Computed values

* GaPoBr (P21/c), Ga vacancy: r2SCAN+rVV10 with HSE06 band edges PL band width W(300 K) for electron capture by the 0 state 0.27 eV
* mercury indium sulfide thiospinel: DD-RSH-CAM with spin-orbit coupling theoretical E_g^dir − E_g (DD-RSH-CAM) 0.22 eV